Crystal & Space group & Case & Theory & Remark & Result \\
\hline
EuMnSbF & P4/nmm & - & HSE06 & - & electronic contribution to the dielectric constant 7.56; refraction index 2.75; optical anisotropy Δn 0.554; reflectivity below the band gap 0.218; electronic polarizability volume 14.0 Å³ per formula unit \\
PtSnS4 & P2/m & - & r2SCAN+SOC & The undoped crystal's own electrons and holes change the coefficient by 10 μV/K or more up to 10¹⁸ per cm³ at 900 K, and the second set's often at heavier doping and lower temperature too. Those values hang on the gap, and on giving electrons and holes the same relaxation time. r2SCAN usually makes a gap too narrow. HSE06 gives these bands a gap of 1.82 eV & σ/τ (undoped, best-conducting axis, 600 K) 7.6e-05 ×10¹⁸ per Ω m s; σ/τ (undoped, best-conducting axis, 900 K) 0.0078 ×10¹⁸ per Ω m s; σ$_2$/τ (undoped, 600 K) 4.5e-05 ×10¹⁸ per Ω m s; σ$_2$/τ (undoped, 900 K) 0.0059 ×10¹⁸ per Ω m s; smallest eigenvalue of the σ/τ tensor at zero doping and 600 K 4.5e-05 ×10¹⁸ per Ω m s; smallest eigenvalue of the σ/τ tensor at zero doping and 900 K 0.0048 ×10¹⁸ per Ω m s \\
ZrSe$_2$S & P2$_1$/m & - & r2SCAN+rVV10 & - & K$_0$ 37 GPa \\
SrZn$_2$Ga$_5$ & Immm & - & r2SCAN & metallic, and in good metals electrons carry most of the heat & Pugh ratio (K/G) 1.89; longitudinal sound velocity v$_L$ 4.10 km/s; transverse speed of sound 2.29 km/s; v$_m$ 2.55 km/s; θ$_D$ 282 K; minimum lattice thermal conductivity 0.67 W m⁻¹ K⁻¹ \\
C12H10CuN2O6 & Cc & - & r2SCAN+rVV10 & - & maximum sphere-projected spin moment 0.67 μB; average spin splitting within 1 eV below the valence band maximum 0.006 eV; mean spin splitting ⟨ΔE$_s$⟩ of the empty bands (lowest 1 eV) 0.018 eV; energy of the most stable non-altermagnetic spin configuration with respect to the most stable altermagnetic one 0.0 meV per magnetic atom \\
Cu2O & C2/m & (20-1) surface & r2SCAN+U+rVV10 & - & surface energy σ 0.83 J m⁻² \\
Ca$_2$Pt$_4$Ga$_3$ & Cmce & - & r2SCAN & - & Drude plasma energy ħΩ_p 3.66 eV; rms band velocity at the Fermi level 5.32 ×10⁵ m/s; product of resistivity and mean free path 20.8 ×10⁻¹⁶ Ω m²; plasma frequency along the direction where it is lowest 3.60 eV; ħω_p (max) 3.75 eV; resistivity scaling figure of merit ρλ for the best axis 19.0 ×10⁻¹⁶ Ω m² \\
FePd$_5$Zn$_2$ & Pbam & - & r2SCAN & - & Fe 3d orbital occupancy per atom 6.4; DOS-weighted average of E − E$_F$ over occupied Fe 3d states -4.07 eV; Pd 4d orbital occupancy per atom 9.5; DOS-weighted average of E − E$_F$ over occupied Pd 4d states -3.00 eV; Zn 3d orbital occupancy per atom 10; DOS-weighted average of E − E$_F$ over occupied Zn 3d states -7.18 eV \\
ZnCrTi(PO$_4$)$_3$ & R3c & - & HSE06 & - & electronic contribution to the dielectric constant 3.24; refraction index 1.80; optical anisotropy Δn 0.019; reflectivity below the band gap 0.082; electronic polarizability volume 21.9 Å³ per formula unit \\
Ga$_5$PAs$_3$Sb & Imm2 & - & PBEsol & - & lowest zone-center optical phonon frequency (negative if imaginary) 49.27 1/cm \\
PtRhCo8 & P4/m & +3% biaxial strain in the (001) plane, other dimensions held & PBEsol & - & DOS within ~0.2 eV of E$_F$ 1.230 states/eV per atom; spin polarisation near the Fermi level -71.64 %; maximum local spin moment 1.752 μB; average in-plane stress (σ$_{xx}$ + σ$_{yy}$)/2 (tensile > 0) 13.37 GPa \\
Fe5Ga3 & Cmmm & - & r2SCAN+rVV10 & - & cell volume per atom 12.6 Å³ per atom \\
CaNiNb2N4 & Cmcm & - & r2SCAN & - & Ca 3d projected DOS at the Fermi level (states/eV per Ca atom) 0.073; Ni 3d projected DOS at the Fermi level (states/eV per Ni atom) 0.98; Nb 4d projected DOS at the Fermi level (states/eV per Nb atom) 0.26; N 2p projected DOS at the Fermi level (states/eV per N atom) 0.21 \\
Sc$_3$NbSn$_2$C$_2$ & P3m1 & - & r2SCAN & - & formation energy per atom -0.72 eV/atom \\
SrZrBi & P4/nmm & - & r2SCAN+rVV10 & - & nearest-neighbour bond length d(Zr–Bi) 3.14 Å; nearest-neighbour bond length d(Sr–Bi) 3.32 Å \\
Pd$_3$Te$_2$ & Cmcm & - & r2SCAN & - & cell volume per atom 19.8 Å³ per atom \\
LiSrPO4 & P61 & - & r2SCAN & signs depend on the cell's orientation & r33 (ionic) 0.56 pm/V; r51 (ionic) 0.39 pm/V; r13 (ionic) -0.01 pm/V; r41 (ionic) -0.15 pm/V \\
GeSi$_2$As$_3$ & C2/m & - & HSE06 & - & calculated minimum vertical gap between the valence and conduction bands 1.43 eV; calculated band gap with SOC 1.32 eV \\
CaCuGeO4·H2O & P2_1/c & calculated at 600 K & r2SCAN & - & third- to second-order force ratio F$_3$/F$_2$ in percent at classical thermal displacements 24; Wigner coherence term as a percentage of total κ$_L$ 27 \\
copper tantalum telluride (100) (P$\bar{4}$3m)/potassium hydride (100) (Fm$\bar{3}$m) & - & - & r2SCAN+rVV10 & - & shortest distance across the interface 1.56 Å \\
molybdenum monocarbide (11$\bar{2}$0) (P$\bar{6}$m2)/La$_4$Ti$_3$O$_{12}$(0001) (R$\bar{3}$) & - & - & r2SCAN+rVV10 & this method failed a lab check: work of separation & interfacial work of separation 2.16 J m⁻² \\
ruthenium(10$\bar{1}$0) (P6$_3$/mmc)/Mg$_3$NF$_3$(100) (Pm$\bar{3}$m) & - & - & r2SCAN+rVV10 & - & shortest distance across the interface 2.22 Å; interface dipole 1.76 eV \\
Mg4TiPd5 & P4/mmm & - & r2SCAN & - & Ti 3d orbital occupancy per atom 2.8; DOS-weighted average of E − E$_F$ over occupied Ti 3d states -2.02 eV; Pd 4d orbital occupancy per atom 9.5; DOS-weighted average of E − E$_F$ over occupied Pd 4d states -3.48 eV \\
HfTaC$_2$ & R$\bar{3}$m & - & G0W0 from r2SCAN & - & τ$_e$ at 2 eV (G₀W₀) 10.5 fs; hot-electron inelastic mean free path at 2 eV calculated with G0W0 8.5 nm; hot-electron inelastic mean free path at 5 eV calculated with G0W0 1.9 nm; G0W0 hole lifetime at 2 eV 17.7 fs; hole λ$_{inel}$ (2 eV, G₀W₀) 13.0 nm \\